Within MACE-MPA-0 (machine-learned potential), SnGeSi2O8 (space group Pmmm) is found to have a unit-cell volume (12 atoms) of 115.7 Å³. Within DFT-r2SCAN, C15 HfW2 (space group Fd-3m) is found to have a unit-cell volume of 436.8 Å³, a number of formula units Z of 8 and a volume per atom of 18.20 Å³. Rb2LiAlF6 (space group Fm-3m) was studied in DFT-r2SCAN, where its unit-cell volume (Z = 4) equals 526.0 Å³. Ti2Se3Te (space group P3m1) was studied in DFT (LDA), where its unit-cell volume equals 133.6 Å³ and its number of formula units Z equals 1. B32 lithium aluminide was studied in AM05, where its unit-cell volume equals 253.4 Å³ and its number of formula units Z equals 8. YAgO2 (space group R-3m) was studied in r²SCANh, where its unit-cell volume (hexagonal axes, 12 atoms) equals 197.2 Å³. MgAg2HfSe4 (space group I-4) was studied in DFT-PBEsol, where its unit-cell volume (Z = 2) equals 422.4 Å³. Within PET-MAD-S 1.6 (machine-learned potential), SrAl3Si (space group I4mm) is found to have a unit-cell volume (10 atoms) of 209.7 Å³ and a volume per atom of 20.97 Å³. Within DFT-PBEsol, HfNbAlC (space group P-3m1) is found to have a unit-cell volume of 122.1 Å³ and a number of atoms in the cell of 8. NaLiBi2Se4 (space group R-3m) was studied in r²SCAN+rVV10, where its unit-cell volume (hexagonal axes) equals 602.9 Å³, its number of atoms in the cell equals 24 and its volume per atom equals 25.12 Å³. B1 calcium monotelluride was studied in DFT-PBEsol, where its unit-cell volume (8 atoms) equals 249.1 Å³. Ca3Ni7SiGe (space group R3m) was studied in r²SCAN+rVV10, where its unit-cell volume (hexagonal axes, 36 atoms) equals 527.2 Å³ and its volume per atom equals 14.64 Å³. CsZnF4 (space group C2/c) was studied in DFT-r2SCAN, where its unit-cell volume equals 392.2 Å³, its number of formula units Z equals 4 and its volume per atom equals 16.34 Å³. Within SevenNet-l3i5 (machine-learned potential), Cu3AgZn2Si2Te8 (space group C2) is found to have a unit-cell volume of 895.6 Å³ and a number of atoms in the cell of 32. Within r²SCAN+rVV10, PtSeTe (space group C2/m) is found to have a unit-cell volume of 279.5 Å³ and a number of atoms in the cell of 12. Zr2Ga (space group I4/mcm) was studied in DFT-PBEsol, where its unit-cell volume (Z = 4) equals 236.6 Å³. Within DFT-r2SCAN, Ti2Ni7 (space group Fmmm) is found to have a unit-cell volume (36 atoms) of 417.6 Å³ and a volume per atom of 11.60 Å³. ZrPt8 (space group I4/mmm) was studied in DFT-r2SCAN, where its unit-cell volume (Z = 2) equals 283.0 Å³ and its volume per atom equals 15.72 Å³. Within DFT-r2SCAN, Ca5ZnO6 (space group C2/m) is found to have a unit-cell volume (24 atoms) of 313.7 Å³. BiIrSbO7 (space group P-1) was studied in r²SCAN+rVV10, where its unit-cell volume equals 239.8 Å³ and its number of atoms in the cell equals 20. Within DFT-PBEsol, Hf2Sc4CuAu (space group Pmmm) is found to have a unit-cell volume (8 atoms) of 159.7 Å³. Within DFT-HSE06, CsKTeF6 (space group P312) is found to have a unit-cell volume of 218.9 Å³, a number of formula units Z of 1 and a volume per atom of 24.32 Å³. InGaAl4Sb4As2 (space group Cm) was studied in PET-OMAD-S (machine-learned potential), where its unit-cell volume equals 665.9 Å³, its number of formula units Z equals 2 and its volume per atom equals 27.75 Å³. Within DFT-r2SCAN, Ca4P2ClI (space group R-3m) is found to have a unit-cell volume (hexagonal axes) of 663.8 Å³ and a number of formula units Z of 3.